Task: estimate the r²SCAN+rVV10 result for Cd4SSe3 (P-43m, #215).
Answer: net moment 0.00 μB per formula unit

Q: What does r²SCAN+rVV10 give for Ruddlesden-Popper MnO4Sr2?
A: The total magnetic moment per formula unit is 0.00 μB.

Task: estimate the DFT (r2SCAN) result for AsAuCa2 (P2_1/m, #11).
Answer: total magnetic moment per formula unit 0.00 μB

Q: What does hybrid DFT (HSE06) give for Cu2GeSTe2 (Imm2, #44)?
A: The net magnetic moment is 0.00 μB/formula unit.

Task: estimate the r²SCAN+rVV10 result for Mn3Te8V (R-3m, #166).
Answer: total magnetic moment 10.84 μB per formula unit

Q: What does r²SCAN+rVV10 give for BrO2U (Cmcm, #63)?
A: The total magnetic moment per formula unit is 0.00 μB.

Task: estimate the hybrid DFT (HSE06) result for O2RbTm (R-3m, #166) (remark: other calculations of this phase find no net moment).
Answer: magnetic moment 2.0 μB per formula unit

Q: What does revPBE give for CeB4 (P4/mbm)?
A: The magnetic moment is 0.00 μB per formula unit.

Q: What does PBE+U give for CoO12Sn3Sr5 (Cm, #8) (remark: another spin order may be lower)?
A: The total spin moment is 3.00 μB/formula unit.

Q: What does r²SCAN+rVV10 give for C14H10CuI2O5 (P-1, #2)?
A: The magnetic moment per formula unit is 0.00 μB.

Task: estimate the DFT (PBEsol) result for CoScSi (Pnma, #62).
Answer: total spin moment per formula unit 0.00 μB

Q: What does DFT (r2SCAN) give for Co3Ni2Rh (Fddd)?
A: The magnetic moment is 8.06 μB/formula unit.

Q: What does DFT (r2SCAN) give for BaIn9Ir2 (P6/mmm, #191)?
A: The total spin moment is 0.00 μB/formula unit.

Task: estimate the r²SCAN+U result for perovskite GdO3Ti.
Answer: magnetic moment 6.0 μB/formula unit

Task: estimate the r²SCAN+rVV10 result for Cu3In4N5Sr8 (Immm, #71).
Answer: magnetic moment per formula unit 0.00 μB

Q: What does hybrid DFT (HSE06) give for F6RaTi (Fm-3m, #225)?
A: The net magnetic moment is 0.00 μB per formula unit.

Task: estimate the DFT (r2SCAN) result for Co2Sn5 (C2/c, #15).
Answer: magnetic moment 0.00 μB per formula unit

Q: What does DFT (r2SCAN) give for CsAsF6 (F-43m)?
A: The net moment per formula unit is 0.00 μB.

Task: estimate the r²SCAN+rVV10 result for La3OTl (Pm-3m, #221).
Answer: magnetic moment 0.00 μB/formula unit

Q: What does DFT (PBEsol) give for Al2Cd2La (I4/mmm, #139)?
A: The total magnetic moment per formula unit is 0.00 μB.

Q: What does PBE+U give for Cs2K4Mn2O5 (P4_2/mnm, #136)?
A: The total spin moment is 0.00 μB/formula unit.

Task: estimate the DFT (PBEsol) result for BGeMn2 (Pmn2_1, #31) (remark: another spin order may be lower).
Answer: total magnetic moment per formula unit 3.16 μB

Task: estimate the r²SCANh result for CrMoO6Ti (P4_2nm, #102).
Answer: net moment per formula unit 4.00 μB

Q: What does DFT (PBE) give for Ba2O9V5 (P4/mmm, #123)?
A: The total spin moment is 0.00 μB per formula unit.

Task: estimate the DFT (r2SCAN) result for CSiV2 (P6_3/mmc, #194).
Answer: magnetic moment 0.00 μB per formula unit

Q: What does DFT (PBE) give for CoCr3Pt4 (P4/mmm, #123)?
A: The magnetic moment is 0.00 μB/formula unit.

Task: estimate the DFT (PBE) result for Mg3Y5 (P4/mmm, #123).
Answer: net magnetic moment 0.00 μB per formula unit

Q: What does DFT (r2SCAN) give for AgAlZn2 (R-3m, #166)?
A: The net magnetic moment per formula unit is 0.00 μB.

Task: estimate the r²SCAN+rVV10 result for AgCl4OOs (P-1, #2).
Answer: magnetic moment per formula unit 0.59 μB

Q: What does HSEsol give for magnetoplumbite (lead hexaferrite)?
A: The total magnetic moment is 20.00 μB/formula unit.

Task: estimate the DFT (r2SCAN) result for IrLaP (P2_13, #198).
Answer: total spin moment 0.00 μB per formula unit

Q: What does r²SCAN+rVV10 give for K5Bi4InSe2S8 (R-3m)?
A: The magnetic moment per formula unit is 0.00 μB.